First-principles data

Ba2Si [Pnma], Er on Ba's site, site 4c at 0.15 0.25 0.58 | r2SCAN with HSE06 band edges (remark: further charges may be stable; 4f levels left out) | transition level above valence band (+1/0): 0.30 eV | transition level below conduction band (+1/0): 0.00 eV
MgCN$_{2}$ [R$\bar{3}$m], vacant N site (Va$_{\mathrm{N}}$) | r2SCAN with HSE06 band edges (remark: further charges may be stable) | transition level above valence band (+1/0): 3.96 eV | transition level below conduction band (+1/0): 1.13 eV
marcasite FeTe$_{2}$, As dopant on a Te site (As$_{\mathrm{Te}}$) | r2SCAN with HSE06 band edges | transition level above valence band (0/-1): 0.01 eV | transition level below conduction band (0/-1): 1.08 eV
B2CS [I-42d], Si on B's site | HSE06 hybrid DFT | transition level above valence band (+1/0): 2.15 eV | transition level below conduction band (+1/0): 0.07 eV